According to r2SCAN+rVV10, lithium pyrosilicate [P-42_1m, tetragonal] has a shear modulus of 62 GPa and an elastic modulus of 151 GPa. At the PBE level, HgNa2O2 [I4/mmm, tetragonal] shows a shear modulus of 21.9 GPa and an elastic modulus of 56 GPa. According to r2SCAN, Ni2MoWSi2 [Cmc2_1, orthorhombic] has a shear modulus of 151 GPa and an elastic modulus of 384 GPa. At the r2SCAN+rVV10 level, Mg3Gd [Fm-3m, cubic] shows a shear modulus of 30 GPa and an elastic modulus of 72 GPa. At the r2SCAN level, MAX-phase Ti2GeC shows a shear modulus of 114 GPa and an elastic modulus of 279 GPa. At the r2SCAN+rVV10 level, Pb4O8BP [P2_1/c, monoclinic] shows a shear modulus of 28 GPa and an elastic modulus of 73 GPa. As measured, Mg3Si2O9H4 (chrysotile) has a Young's modulus of 165 GPa (asbestos fibre). According to r2SCAN+rVV10, Mg3Si2O9H4 [P31m, trigonal] has a shear modulus of 35 GPa and an elastic modulus of 92 GPa. According to r2SCAN+rVV10, uranyl metaborate [C2, monoclinic] has a shear modulus of 37 GPa and an elastic modulus of 91 GPa. At the r2SCAN+U level, Al3Co5O12 [Pc, monoclinic] shows a shear modulus of 168 GPa and an elastic modulus of 417 GPa. At the r2SCAN level, Pt2MgLu [Fm-3m, cubic] shows a shear modulus of 26 GPa and an elastic modulus of 73 GPa. At the r2SCAN level, TaEuCa2O6 [R-3, rhombohedral] shows a shear modulus of 70 GPa and an elastic modulus of 179 GPa. At the r2SCAN level, T′-CuEu2O4 shows a shear modulus of 72 GPa and an elastic modulus of 186 GPa. At the r2SCAN level, Li2GeTeO6 [R3, rhombohedral] shows a shear modulus of 121 GPa and an elastic modulus of 292 GPa. According to r2SCAN, Ni7Sc4Si6 [Im-3m, cubic] has a shear modulus of 79.7 GPa and an elastic modulus of 202 GPa. At the r2SCAN+rVV10 level, plattnerite (lead(IV) oxide) shows a shear modulus of 48 GPa and an elastic modulus of 130 GPa. At the PBE level, CuHfSc [I4mm, tetragonal] shows a shear modulus of 40 GPa and an elastic modulus of 105 GPa. At the r2SCAN level, FeTaP [Pnma, orthorhombic] shows a shear modulus of 158 GPa and an elastic modulus of 401 GPa. According to r2SCAN, LaZrGe [I4/mmm] (no spin) has a shear modulus of 12 GPa and an elastic modulus of 33 GPa. At the r2SCAN level, Zr2TiFe3Si3 [Ima2] shows a shear modulus of 93.6 GPa and an elastic modulus of 231 GPa. At the r2SCAN level, OsTaGe [F-43m, cubic] shows a shear modulus of 47 GPa and an elastic modulus of 132 GPa. At the r2SCAN level, ZrHfO2 [P-6, hexagonal] shows a shear modulus of 134 GPa and an elastic modulus of 334 GPa. According to r2SCAN, BeCo3Re2 [P6_3/mmc, hexagonal] (no spin) has a shear modulus of 183 GPa and an elastic modulus of 463 GPa.